DFT results

r2SCAN run on Mn6Co5Ge (space group P3m1) finished: net magnetisation = 19.00 μB per formula unit
PBEsol run on HfZr2VN4 (space group Pmmm) (remark: another spin order may be lower) finished: net magnetisation = 1.07 μB per formula unit
r2SCAN+SOC run on LaCo2Ag (space group P4/mmm) (remark: another spin order may be lower) finished: net magnetisation = 1.42 μB per formula unit
r2SCAN run on SrGeTeO6 (space group P312) finished: net magnetisation = 0.00 μB per formula unit
r2SCAN run on Sr5Ge2N6 (space group C2/m) finished: net magnetisation = 0.00 μB per formula unit
r2SCAN run on Ta5MnFe6Sb6 (space group P-4m2) (remark: the magnetic order is undecided) finished: net magnetisation = 2.00 μB per formula unit
r2SCAN run on Ba2SrRuSe6 (space group R-3) (remark: another spin order may be lower) finished: net magnetisation = 3.67 μB per formula unit
PBE run on CaTiN2 (space group P4/nmm) finished: net magnetisation = 0.00 μB per formula unit